Computed values

Q: What does r2SCAN meta-GGA give for CaIrPdSn2 (P4/nmm)?
A: The magnitude of e²qQ/h at the Pd site is 103 MHz and the highest nuclear quadrupole resonance frequency of palladium is 30.9 MHz.

Q: What does r2SCAN meta-GGA give for Cu2HfGa (P6_3/mmc)?
A: The magnitude of e²qQ/h at the Hf site is 371 MHz, the highest nuclear quadrupole resonance frequency of hafnium is 79.4 MHz, the electric field gradient (EFG) V_zz at gallium nuclei is 6.63 ×10²¹ V/m², the Ga-site field-gradient asymmetry parameter is 0.00, the magnitude of e²qQ/h at the Ga site is 27.4 MHz and the highest nuclear quadrupole resonance frequency of gallium is 13.7 MHz.

Task: estimate the r²SCAN+U result for Ba2Cu2IrO6 (C2/m).
Answer: magnitude of e²qQ/h at the Cu site 70.0 MHz and highest nuclear quadrupole resonance frequency of copper 35.0 MHz

Q: What does r2SCAN meta-GGA give for Sc3OS (Cmcm)?
A: The magnitude of e²qQ/h at the S site is 3.07 MHz and the highest nuclear quadrupole resonance frequency of sulfur is 1.54 MHz.

Task: estimate the r²SCAN+U result for CuZnPdF6 (C2/c).
Answer: magnitude of e²qQ/h at the Zn site 8.38 MHz and highest nuclear quadrupole resonance frequency of zinc 2.46 MHz

Q: What does r2SCAN meta-GGA give for LiSr3OsO6 (R-3c)?
A: The magnitude of e²qQ/h at the Sr site is 32.2 MHz, the highest nuclear quadrupole resonance frequency of strontium is 4.96 MHz, the electric field gradient (EFG) V_zz at oxygen nuclei is 5.46 ×10²¹ V/m², the O-site field-gradient asymmetry parameter is 0.07, the magnitude of e²qQ/h at the O site is 3.38 MHz and the highest nuclear quadrupole resonance frequency of oxygen is 1.01 MHz.

Task: estimate the r²SCAN+rVV10 result for GaSnON (Pca2_1).
Answer: magnitude of e²qQ/h at the N site 0.548 MHz and highest nuclear quadrupole resonance frequency of nitrogen 0.441 MHz

Q: What does r²SCAN+rVV10 give for La2AsS (R-3m)?
A: The magnitude of e²qQ/h at the As site is 9.19 MHz, the highest nuclear quadrupole resonance frequency of arsenic is 4.60 MHz, the electric field gradient (EFG) V_zz at sulfur nuclei is -0.81 ×10²¹ V/m², the S-site field-gradient asymmetry parameter is 0.00, the magnitude of e²qQ/h at the S site is 1.36 MHz and the highest nuclear quadrupole resonance frequency of sulfur is 0.679 MHz.